DFT results

Formula	Symmetry	Theory	Result
C12H20F2GeN2O2	C2/c, No. 15	r²SCAN+rVV10	me* along b 2.4 m0; electron effective mass at 5° from the a axis 5.1 m0; electron effective mass at 5° from c* 10 m0
CaScO(BO3)	Pnma, No. 62	r2SCAN	me* along b 1.4 m0; electron effective mass along c 7.7 m0; electron effective mass along the a axis 11 m0
Li2Ca2IrO6	C2/m, No. 12	r2SCAN	electron effective mass along the a axis 3.4 m0
C5H12Br3Cu2N	P-1	r²SCAN+rVV10	me* (15° from [110]) 0.48 m0; conduction-band effective mass 20° off the bc-plane normal 0.65 m0; electron effective mass at 4° from c* 1.8 m0
Ba3Si2P4	C2/c, No. 15	r²SCAN+rVV10	me* along b 0.29 m0; electron effective mass at 8° from the a axis 0.34 m0; electron effective mass at 8° from c* 2.1 m0
CuCd2InS4	I-42m, No. 121	r2SCAN	me* in the ab plane 0.13 m0; electron effective mass along c 0.13 m0
CuVO4	Imma, No. 74	r²SCAN+rVV10	me* along b 1.2 m0; electron effective mass along the a axis 7.4 m0; electron effective mass along c 48 m0
InAl2F9	P321, No. 150	r2SCAN	me* in the ab plane 0.73 m0; electron effective mass along c 0.81 m0
NaPbVO5	C2/c, No. 15	r2SCAN	electron effective mass at 2° from the c axis 0.57 m0; me* along b 1.1 m0; conduction-band effective mass 2° off the bc-plane normal 2.0 m0
C14H12O2S2	P-1, No. 2	r²SCAN+rVV10	electron effective mass along c 1.9 m0; effective mass of electrons normal to the (010) plane 12 m0; electron effective mass at 5° from the a axis 28 m0
Nd(NH2SO3)3·2H2O	P-1, No. 2	r²SCAN+rVV10	electron effective mass at 19° from the a axis 2.2 m0; electron effective mass at 13° from the normal to the ac plane 2.4 m0; electron effective mass at 23° from c* 3.5 m0
Na4Ge2S5	P-1	r2SCAN	electron effective mass at 7° from the a axis 0.52 m0; electron effective mass at 8° from c* 0.68 m0; electron effective mass at 8° from the b axis 4.2 m0
Cs2Hg3Se4	Ibam, No. 72	r²SCAN+rVV10	electron effective mass along c 0.19 m0; electron effective mass along the a axis 0.26 m0; me* along b 0.31 m0
NaBa2AcTe4	P2/m	r²SCAN+rVV10	me* along b 0.28 m0; electron effective mass along [101] 0.30 m0; electron effective mass along [10−1] 3.0 m0
C15H13F2NO4	P-1	r²SCAN+rVV10	electron effective mass at 4° from the a axis 2.5 m0; electron effective mass at 10° from the normal to the ac plane 9.5 m0
Cs2CdSnF6	P4/mmm, No. 123	r2SCAN	me* in the ab plane 0.63 m0; electron effective mass along c 0.40 m0
K3NaCe2O6	C2/m	r2SCAN	electron effective mass along the a axis 17 m0; me* along b 18 m0
LiUBrF4	C2/m	r²SCAN+U	electron effective mass along c 38 m0
K4GaCl5	I4/m, No. 87	r²SCAN+rVV10	electron effective mass along c 0.23 m0
Ba2OS	Pmn21, No. 31	r²SCAN+rVV10	electron effective mass along the a axis 0.33 m0; me* along b 0.44 m0; electron effective mass along c 1.3 m0
CeVI6	P-31m, No. 162	r²SCAN+U+rVV10	electron effective mass along c 2.6 m0
cadmium tetraiodomercurate	P-4m2, No. 115	r²SCAN+rVV10	me* in the ab plane 0.27 m0; electron effective mass along c 0.34 m0
2H-niobium disulfide	P63/mmc, No. 194	r²SCAN+rVV10	me* in the ab plane 1.9 m0; electron effective mass along c 9.3 m0
MnTiS4	P2/m, No. 10	r²SCAN+rVV10	electron effective mass perpendicular to the bc plane 0.66 m0; me* along b 1.1 m0; electron effective mass along c 3.9 m0